{"formula": "BiNi2La5", "sg": "I4/mcm", "xc": "r²SCAN", "net magnetisation per formula unit [μB]": 0.69}
{"formula": "Sn3VO8", "sg": "Immm", "xc": "HSEsol", "remark": "another spin order may be lower", "net magnetisation per formula unit [μB]": 1.00}
{"formula": "8H hexagonal perovskite TaCrBa2O6", "xc": "r²SCAN", "magnetic moment [μB per formula unit]": 0.00}
{"formula": "scheelite-type ZnSrF4", "xc": "HSEsol", "total magnetic moment [μB per formula unit]": 0.00}
{"formula": "TiPbO2", "sg": "P2/m", "xc": "r2SCAN+U+rVV10", "magnetic moment [μB/formula unit]": 0.02}
{"formula": "Al5Ti", "sg": "Cmmm", "xc": "r²SCAN", "net magnetic moment [μB/formula unit]": 0.00}
{"formula": "ScSi2O6", "sg": "C2/c", "xc": "r²SCAN", "remark": "the magnetic order is undecided", "magnetic moment [μB per formula unit]": 0.50}
{"formula": "PuSi2", "sg": "P6/mmm", "xc": "HISS", "remark": "not the ground state", "total magnetic moment [μB per formula unit]": 4.67}